1. ScSe in P-6m2: DFT-HSE06 sizes of the largest moments within atomic spheres (Sc) 0.48 μB
2. Mg2VWO6 in P1: DFT-HSE06 sizes of the largest moments within atomic spheres (V) 1.55 μB, sizes of the largest moments within atomic spheres (W) 0.41 μB
3. trigonal Ba3MnSb2O6 in No. 164: DFT-HSE06 sizes of the largest moments within atomic spheres (Mn) 4.21 μB
4. monoclinic MgMn2(PO4)2 in No. 15: DFT-HSE06 sizes of the largest moments within atomic spheres (Mn) 4.22 μB
5. monoclinic Ag2PdCr2O6 in No. 12: DFT-HSE06 sizes of the largest moments within atomic spheres (Cr) 2.42 μB
6. C18H10BrFNNiS10 in P1: DFT-HSE06 sizes of the largest moments within atomic spheres (Ni) 0.20 μB
7. KV2O4(SeO3) in Pnma: DFT-HSE06 sizes of the largest moments within atomic spheres (V) 0.70 μB, sizes of the largest moments within atomic spheres (O) 0.10 μB